Within DFT-r2SCAN, CaTiF₆ (calcium hexafluorotitanate) (space group C2/m) is found to have a number of 3d electrons per titanium atom in filled states of 1.7, a normalized first moment of the occupied Ti 3d projected density of states about the VBM of -2.47 eV, a number of 2p electrons per fluorine atom in filled states of 5.6 and a normalized first moment of the occupied F 2p projected density of states about the VBM of -1.28 eV.

LaPd₄Ga₈ (space group I4/mmm) was studied in DFT-r2SCAN, where its number of 4s electrons per gallium atom in filled states equals 1.1, its DOS-weighted average of E − E_F over occupied Ga 4s states equals -6.71 eV, its number of 4p electrons per gallium atom in filled states equals 2.0 and its DOS-weighted average of E − E_F over occupied Ga 4p states equals -3.98 eV.

AcFeTeO6 (space group P-31c) was studied in r2SCAN+U, where its number of 3d electrons per iron atom in filled states equals 5.6, its normalized first moment of the occupied Fe 3d projected density of states about the VBM equals -5.54 eV, its number of 6d electrons per actinium atom in filled states equals 0.9, its normalized first moment of the occupied Ac 6d projected density of states about the VBM equals -3.09 eV, its number of 5f electrons per actinium atom in filled states equals 0.4 and its normalized first moment of the occupied Ac 5f projected density of states about the VBM equals -2.46 eV.

La₆AsSe₃S₂ (space group C2/m) was studied in r2SCAN+rVV10, where its number of 5d electrons per lanthanum atom in filled states equals 2.1, its number of 4f electrons per lanthanum atom in filled states equals 0.2, its DOS-weighted average of E − E_F over occupied La 4f states equals -2.38 eV, its number of 4s electrons per arsenic atom in filled states equals 1.4, its DOS-weighted average of E − E_F over occupied As 4s states equals -10.68 eV and its number of 4p electrons per arsenic atom in filled states equals 3.7.

Within DFT-r2SCAN, Y₃Rh₂Ga₄ (space group C2/m) is found to have a number of 4p electrons per gallium atom in filled states of 2.2 and a DOS-weighted average of E − E_F over occupied Ga 4p states of -2.57 eV.

Within DFT-r2SCAN, K₂Ca₂Ge₂O₇ (space group P-31m) is found to have a number of 2p electrons per oxygen atom in filled states of 5.2 and a normalized first moment of the occupied O 2p projected density of states about the VBM of -1.40 eV.

Within r2SCAN+rVV10, UH₄C₈O₆ (space group P-1) is found to have a number of 2p electrons per carbon atom in filled states of 2.6, a normalized first moment of the occupied C 2p projected density of states about the VBM of -4.50 eV, a number of 2p electrons per oxygen atom in filled states of 4.5 and a normalized first moment of the occupied O 2p projected density of states about the VBM of -3.22 eV.

Within DFT-r2SCAN, LiCe(BH₄)₃Cl (space group I-43m) is found to have a number of 5d electrons per cerium atom in filled states of 1.6, a number of 4f electrons per cerium atom in filled states of 1.2, a normalized first moment of the occupied Ce 4f projected density of states about the VBM of -0.34 eV, a number of 2p electrons per boron atom in filled states of 2.7, a normalized first moment of the occupied B 2p projected density of states about the VBM of -3.63 eV and a number of 1s electrons per hydrogen atom in filled states of 0.9.